* CaCu6Ga2 in P4/mmm: r²SCAN mean Bader charge (Ca) 1.40 e, mean Bader charge (Cu) -0.13 e, mean Bader charge (Ga) -0.30 e
* Ba3PtO4 in I4/mmm: r²SCAN volume 18.2 Å³ per atom
* Fe10GaB3 in Fm-3m: r2SCAN with spin–orbit coupling spin magnetisation 1.83 T
* KCuZrF7 in Cmcm: r2SCAN+U quadrupole coupling size (Cu) 118 MHz, highest NQR line (Cu) 63.4 MHz, field gradient Vzz (Zr) -8.51 ×10²¹ V/m², field gradient's asymmetry (Zr) 0.55, quadrupole coupling size (Zr) 36.2 MHz, highest NQR line (Zr) 10.3 MHz
* cadmium disulfate in P21/c: r²SCAN mean on site force constant (Cd) 136 N/m, mean on site force constant (S) 1242 N/m, mean on site force constant (O) 387 N/m
* HfZrMnRu in P4mm: r2SCAN with spin–orbit coupling orbital moments (spins along c, Mn) -0.014 μB, orbital moments (spins along c, Ru) 0.001 μB
* MnAs2 in Pa-3: r²SCAN largest atomic moment 3.34 μB, magnetisation 0.63 T, size of the spin polarisation at Fermi level 72 %, lead of parallel spins over the best other order 30 meV per magnetic atom
* BeCu2Br4 in I-42m: GFN1-xTB (tight binding) lowest optical phonon at the zone centre (negative if imaginary) 54.59 cm⁻¹
* discandium carbide in P-3m1, -2.25% biaxial strain in the (0001) plane: r²SCAN density of states within about 0.2 eV of the Fermi level 0.711 states/eV per atom, mean Fermi velocity 2.286 10⁵ m/s, energy relative to the unstrained cell 14.96 meV/atom, mean in-plane stress, positive in tension -6.212 GPa
* SnGeMoO6 in P42nm: r2SCAN and HSE06 static dielectric constant 15.5
* LaTa(PO4)2(SO4) in Cc: HSE formation energy -2.50 eV per atom
* TiFeGe in Pnma: r²SCAN mean Bader basin volume (Ti) 10.6 Å³, mean Bader basin volume (Fe) 13.2 Å³, mean Bader basin volume (Ge) 19.1 Å³
* zinc(II) selenide, Cl atom occupying a Se lattice site paired with an In atom occupying a Zn lattice site: HSE metastable transition level above valence band (+2/+1) 1.64 eV, metastable transition level below conduction band (+2/+1) 0.78 eV, metastable transition level above valence band (+1/0) 1.60 eV, metastable transition level below conduction band (+1/0) 0.81 eV
* NiCu4 in I4/mmm: r²SCAN magnetisation 0.011 T, spin polarisation at Fermi level -3 %
* CdPt3O4 in Pm-3n: GGA-PBEsol shear modulus 46 GPa, Young's modulus 130 GPa
* PrIrGe in Pnma: r²SCAN absorption of a small sphere in water (400 to 700 nm) 12 μm²/μm³, absorption of a small sphere in water (700 to 1350 nm) 4.9 μm²/μm³